Calculated properties

Formula; Theory; Remark; Result
vertical WTeS/arsenene heterostructure of monolayers; r2SCAN+rVV10 with HSE06 band edges; -; CBO (WTeS relative to arsenene) -0.742 eV
vertical In2Se3-oct/Sb2Te2Se heterostructure of monolayers; r2SCAN+rVV10 with HSE06 band edges; unreliable, as it has next to no gap; CBO (In2Se3-oct relative to Sb2Te2Se) -0.159 eV
vertical CF/SiH heterostructure of monolayers; r2SCAN+rVV10 with HSE06 band edges; -; CBO (CF relative to SiH) -1.44 eV
MgI2 on HfS2; r2SCAN+rVV10 with HSE06 band edges; -; CBO (MgI2 relative to HfS2) 2.36 eV
vertical PbFI/MoSi2N4 heterostructure of monolayers; r2SCAN+rVV10 with HSE06 band edges; -; CBO (PbFI relative to MoSi2N4) -0.578 eV
vertical SnS/ZrNBr heterostructure of monolayers; r2SCAN+rVV10 with HSE06 band edges; -; CBO (SnS relative to ZrNBr) 1.49 eV
vertical GaS/WSeS heterostructure of monolayers; r2SCAN+rVV10 with HSE06 band edges; -; CBO (GaS relative to WSeS) 0.477 eV
vertical SnSe2/Bi2Se3 heterostructure of monolayers; r2SCAN+rVV10 with HSE06 band edges; -; CBO (SnSe2 relative to Bi2Se3) 0.362 eV